DFT results

Task: estimate the r²SCAN+rVV10 result for Cl7 K1 Mg2 Rb2 in I4/mmm.
Answer: energy above the ground-state hull 10 meV/atom, cohesive energy 3.58 eV per atom and density ρ 2.66 g/cm^3

Q: What does r²SCAN+rVV10 give for the (011) face of Cu2 Si1 Te3 in Imm2 (Cu-terminated, with Te and Cu beneath)?
A: The WF is 3.8 eV.

Q: What does r²SCAN+rVV10 give for Ba1 Pa1 S6 Ta1 in P-31c?
A: The calculated band gap is 1.8 eV.

Task: estimate the r²SCAN+rVV10 result for C12H10Br2Te in I41.
Answer: volume per atom 12 Å³/atom

Q: What does DFT-r2SCAN give for MnPd14In in P4/mmm?
A: The energy above the ground-state hull is 9 meV/atom, the cohesive energy is 4.16 eV per atom and the density ρ is 11.35 g/cm^3.

Q: What does r²SCAN + spin-orbit coupling give for electrons in SbO(AsO4) in P212121?
A: The thermopower S with 1e+18 carriers/cm³ at room temperature is -384 uV/K, the thermopower S with 1e+19 carriers/cm³ at room temperature is -195 uV/K and the thermopower S with 1e+20 carriers/cm³ at room temperature is -59 uV/K.

Task: estimate the DFT-r2SCAN result for In2 Li1 Pt1 in Fm-3m.
Answer: mean net atomic charge of Li from Bader analysis 0.86 e, mean net atomic charge of Pt from Bader analysis -1.54 e and mean net atomic charge of In from Bader analysis 0.34 e

Task: estimate the r²SCAN+SOC result for a neutral Zn-on-Cu antisite (next to 6 Cu, 5 La and 1 Zn) in La3Cu8Zn in P3m1 (36-atom cell, from the pure elements) (remark: doubtful: it includes the strain energy of another functional's geometry).
Answer: formation energy E_f -0.4 eV

Q: What does DFT-r2SCAN give for Ca1 Ir2 Ta1 V1 in I-4m2?
A: The elastic constant C11 is 232 GPa, the elastic constant C12 is 134 GPa, the elastic constant C13 is 121 GPa, the elastic constant C33 is 230 GPa, the elastic constant C44 is 49.6 GPa and the elastic constant C66 is 64.2 GPa.

Q: What does PBEsol on HSE06 bands give for conduction electrons in hexagonal La2O3 (remark: The power factor isn't converged with the carriers' mesh of wavevectors)?
A: The μ_drift (300 K) is 14 cm²/(V s), the weighted carrier mobility at room temperature is 37 cm²/(V s), the carrier diffusion coefficient at room temperature is 0.36 cm²/s, the carrier momentum relaxation time τ_m at room temperature is 10 fs, the acoustic-mode share of the electrical resistance to the nearest 5 per cent is 0.00 and the conductivity mass (300 K) is 1.3 m0.

Q: What does r²SCAN+rVV10 give for Ir1 O4 Y1 in P21/c?
A: The density ρ is 7.96 g/cm^3, the energy relative to competing phases is 12 meV/atom and the cohesive energy is 6.04 eV per atom.

Task: estimate the DFT-r2SCAN result for ZrTiCuAu in P4mm.
Answer: abs(m_spin) on Ti (SOC) 0.33 μB